Computed values

Task: estimate the r2SCAN meta-GGA result for Sc₅Pt₂Ga₅ (C2/m).
Answer: Sc 3d partial density of states at the Fermi level per eV per Sc atom 0.62, Pt 5d partial density of states at the Fermi level per eV per Pt atom 0.21, Ga 4s partial density of states at the Fermi level per eV per Ga atom 0.023 and Ga 4p partial density of states at the Fermi level per eV per Ga atom 0.37

Q: What does r2SCAN meta-GGA give for MgAu6Zn5 (Immm)?
A: The Au 5d partial density of states at the Fermi level per eV per Au atom is 0.049 and the Zn 3d partial density of states at the Fermi level per eV per Zn atom is 0.005.